A neutral Au vacancy in AuIn2 (Fm-3m) (Au-rich) was studied in r²SCAN, where its formation energy of the unrelaxed defect equals 1.60 eV.
A neutral Si vacancy in Sc2Pt3Si2 (Pbam) (Si-rich) was studied in r²SCAN, where its formation energy of the unrelaxed defect equals 3.02 eV and its Δμ_tot equals 0.0 Bohr magnetons.
A neutral vacancy on the oxygen sublattice in cubic monostrontium ruthenate (oxygen-rich environment) was studied in r²SCAN (remark: Another defect let the crystal relax to a form that is 22 meV per atom lower, so the crystal is unstable at 0 K, and these numbers are for the undistorted form), where its formation energy of the unrelaxed defect equals 4.17 eV.
A neutral vacancy on the palladium sublattice in Pd3La7 (No. 186) (palladium-rich environment) was studied in r²SCAN, where its formation energy of the unrelaxed defect equals 2.26 eV.
Within r²SCAN, a neutral vacancy on the molybdenum sublattice in PtMo (No. 51) (molybdenum-rich environment) is found to have a formation energy of the unrelaxed defect of 1.91 eV and a Δμ_tot of 0.0 Bohr magnetons.
A neutral vacancy on the titanium sublattice in L12 titanium trialuminide (titanium-rich environment) was studied in r²SCAN, where its formation energy of the unrelaxed defect equals 1.25 eV and its Δμ_tot equals 0.0 Bohr magnetons.
Within r²SCAN+rVV10, a neutral vacancy on the copper sublattice in stannite ZnCu2SiTe4 (No. 121) (copper-rich environment) is found to have a formation energy of the unrelaxed defect of 0.30 eV.
Within r²SCAN, a neutral vacancy on the silicon sublattice in high-temperature Ir2LaSi2 (2b site (0.75, 0.25, 0.5), under Si-rich conditions) is found to have a formation energy of the unrelaxed defect of 2.37 eV and a Δμ_tot of 0.0 Bohr magnetons.
A neutral Al vacancy in Ga7AlP8 (F-43m) (Al-rich) was studied in r²SCAN, where its formation energy of the unrelaxed defect equals 5.51 eV.